Calculated properties

Pb2TeO6 [P-31c] | DFT (r2SCAN) | ΔE_f: -1.1 eV per atom
CsRbAuP [P2₁/m, No. 11] | optB88-vdW | ΔE_f: -0.6 eV per atom
Tl2HgSnS4 [I-42m] | DFT (r2SCAN) | ΔE_f: -0.4 eV per atom
La₂Rh₄Ga₃ [Cmce, No. 64] | DFT (r2SCAN) | ΔE_f: -0.9 eV per atom
CaVZnF6 [P312] | r2SCAN+D3(BJ) | ΔE_f: -3.3 eV per atom
SrYMg₄Pd₂ [Amm2, No. 38] | DFT (r2SCAN) | ΔE_f: -0.5 eV per atom
YNb₂Ge₂ [I4/mmm, No. 139] | PET-OMat-S (machine-learned potential) | ΔE_f: -0.6 eV per atom
ZnGa2GeN4 [I-42m] | hybrid DFT (HSE06) | ΔE_f: -0.4 eV per atom
CrTi₆S₁₂ [C2/m, No. 12] | DFT (r2SCAN) | ΔE_f: -1.5 eV per atom
Bi₄S₃SeTe₂ [R3m, No. 160] | r2SCAN+rVV10 | ΔE_f: -0.4 eV per atom
HfTi₂Cu₃ [P3̄m1, No. 164] | DFT (r2SCAN) | ΔE_f: -0.1 eV per atom
CaAgCuCl₄ [C2/m, No. 12] | DFT (r2SCAN) | ΔE_f: -1.5 eV per atom
SrCa₂Se₃ [P3̄m1, No. 164] | r2SCAN+rVV10 | ΔE_f: -2.3 eV per atom
Ti₄C₃ [Pm3̄m, No. 221] | DFT (r2SCAN) | ΔE_f: -0.8 eV per atom
Rb₂LiGaF₆ [Fm3̄m, No. 225] | SevenNet-0 (machine-learned potential) | ΔE_f: -2.8 eV per atom
K2Sn2O3 [I213] | r2SCAN+rVV10 | ΔE_f: -1.6 eV per atom